Computed values

DFT-r2SCAN gives the Y-Mg-Au compound YMgAu (P-62m, #189) an E_hull of 0.0 meV per atom, an atomization energy per atom of 3.82 eV atom⁻¹, a N(EF) of 0.70 per eV per atom, a bare electronic specific heat coefficient γ of 4.95 mJ/(mol K²), a ρ of 7.58 g/cm³ and a DFT+SOC formation energy of -0.770 eV atom⁻¹.